Calculated properties

CaFAt (P4/nmm) by HSE06+D3 => cell volume (6 atoms) 156.5 Å³
Cs7Sn2I8Br3 (P4/mmm) by r²SCAN+rVV10 => unit cell volume 864.6 Å³, number of formula units Z 1, volume per atom 43.23 Å³
TaTi2Si6 (C222) by r2SCAN => unit-cell volume (Z = 2) 254.4 Å³
TaRuAl (Cmcm) by PBEsol => volume of the conventional unit cell (Z = 4) 186.1 Å³
BaSr2Pd2Cd2 (C2/c) by r2SCAN => volume of the unit cell (Z = 4) 846.1 Å³
calcium metagermanate perovskite (Pnma) by r²SCAN+D3(BJ) => cell volume V (20 atoms) 205.2 Å³
4Hb-tantalum(IV) sulfide by r²SCAN+D3(BJ) => unit cell volume 230.3 Å³, number of formula units Z 4, volume per atom 19.19 Å³
(ClO2F)2(Cl2)(ClF3)2 (P-1) by r2SCAN => conventional cell volume (18 atoms) 334.1 Å³
Hf2IrAl5 (C2/m) by HSE03 => unit-cell volume (Z = 2) 271.8 Å³, volume per atom 16.98 Å³
IrCo3Al4 (P4/mmm) by r2SCAN => unit-cell volume 94.80 Å³, number of formula units Z 1
Cu2ZrAl (P6_3/mmc) by r2SCAN => volume of the unit cell 122.1 Å³, number of atoms in the cell 8
NaSn (I41/amd) by r2SCAN => unit-cell volume (Z = 4) 209.5 Å³, volume per atom 26.19 Å³